r²SCAN + spin-orbit coupling gives VLiCs2S4 (Fddd, #70) a undoped conductivity over relaxation time (900 K) of 7.1e-05 ×10¹⁸ per Ω m s.
HSE06 + spin-orbit coupling predicts that PtSiSb (Pbca, #61) has a undoped conductivity over relaxation time (c, 300 K) of 0.0012 ×10¹⁸ per Ω m s, a undoped conductivity over relaxation time (c, 600 K) of 0.14 ×10¹⁸ per Ω m s and a undoped conductivity over relaxation time (c, 900 K) of 0.92 ×10¹⁸ per Ω m s.